Compound & Space group & System & Functional & Remark & Result \\
\hline
Ca2Mn(PO4)2·2H2O & P-1 & - & r2SCAN+U & - & oxygen 2p occupation number per atom 5.1; O 2p-band center vs. VBM (occupied states) -3.82 eV \\
AlCr4W & F-43m & neutral tungsten vacancy, 24 atoms per supercell & r²SCAN & - & mean radial shift ⟨Δr⟩ of the defect's first neighbours (negative if inward) 0.001 Å; greatest distance moved by any host atom 0.029 Å \\
Ba4O3 & P-43m & holes & r2SCAN+SOC & The undoped crystal's own electrons and holes change the coefficient by 10 μV/K or more up to 10¹⁸ per cm³ at 300 K, up to 10¹⁹ at 600 K and up to 10²⁰ at 900 K, and the second set's often at heavier doping and lower temperature too. Those values, of which some even have their sign reversed, hang on the gap, and on giving electrons and holes the same relaxation time. r2SCAN usually makes a gap too narrow. HSE06 gives these bands a gap of 0.46 eV & Seebeck coefficient (1e+18 cm⁻³ doping, 600 K) -40 μV/K; Seebeck coefficient (1e+19 cm⁻³ doping, 600 K) 170 μV/K; Seebeck coefficient (1e+20 cm⁻³ doping, 600 K) 248 μV/K; Seebeck coefficient (1e+21 cm⁻³ doping, 600 K) 101 μV/K \\
BiAl2Se4 & P4/nnc & interstitial H, in the growth that favours it most & r2SCAN+rVV10 with HSE06 band edges & - & formation energy in the +1 charge state with the Fermi level at the valence band maximum 0.23 eV; formation energy in the 0 charge state with the Fermi level at the valence band maximum 2.33 eV; formation energy in the -1 charge state with the Fermi level at the valence band maximum 4.10 eV \\
Au2Ir3La6 & C2/m & (001)-oriented surface, top layer half a layer of Au, then 3 La & r²SCAN & - & Δz of surface Au (positive away from the slab center) -0.04 Å \\
hexagonal lithium zinc antimonide & - & - & Boltzmann equation in r2SCAN & - & coherence fraction κ_C/(κ_P + κ_C) at 300 K from r2SCAN BTE calculations 9.11 %; max-to-min anisotropy ratio of the phonon thermal conductivity at 300 K from r²SCAN BTE calculations 1.20; minimum over directions of the lattice thermal conductivity κ_l at 300 K from r2SCAN Boltzmann transport 1.98 W/(m·K); r2SCAN Boltzmann-equation mean phonon linewidth relative to frequency at 300 K 6.21 %; average κ_L (r2SCAN, 300 K) 2.11 W/(m·K) \\
AgPSe & Cmc21 & - & r²SCAN & - & enthalpy of formation -0.07 eV/atom \\
AlAs4Ga5Sb2 & Pmm2 & - & SCAN+rVV10 & - & m_h* (harmonic average over directions) 0.216 m_0 \\
SnZnSeTe & Cc & - & PET-OMAD-S (machine-learned potential) & - & lowest Γ-point phonon frequency excluding acoustic modes (imaginary reported as negative) 40.39 cm⁻¹ \\
HoAl3(BO3)4 (holmium aluminum borate) & R32 & (01-12)-oriented surface, top layer O, then HoBO (out of HoAlB2O2) and O and, on the other side, top layer O, then AlBO (out of HoAlB2O2), O and O & r²SCAN & - & γ_avg 1.30 J/m^2; filled surface-state level above E_v 0.97 eV; empty surface state depth below E_C 0.67 eV; directionally averaged mean tensile surface stress f 1.1 N/m \\
Tl(0001)–Ca-terminated CaZrO3(010) interface & - & - & r2SCAN+rVV10 & this method failed a lab check: a work of adhesion's change between two substrates & work of interfacial separation per unit area 0.58 J/m^2; W_ad (capped at 2γ_metal) 0.58 J/m^2; angle of contact 76 ° \\
HfPtCuIn & F-43m & - & r²SCAN & - & density of states at the Fermi level with spin-orbit coupling 0.34 per eV per atom \\
BaGaLaO4 & P212121 & - & an estimate of Ce³⁺'s light (r2SCAN+U ΔSCF and a learned potential's force constants, scaled to measurement) & - & est. Ce(III) 5d-to-4f transition energy in emission 2.88 eV \\
Mo2FeB2 (molybdenum iron boride) & P4/mbm & - & LDA & - & enthalpy of formation -0.46 eV/atom \\
HfNbSe4 & P3m1 & - & r2SCAN+rVV10 & - & crystallographic density D_x 6.73 g/cc; signed distance to the hull of all other phases (positive above) 45 meV atom⁻¹; E_coh per atom 5.28 eV/atom; D(E_F) 0.24 per eV per atom \\
AlLa4Rh & F-43m & - & r²SCAN & - & enthalpy of formation -0.47 eV/atom \\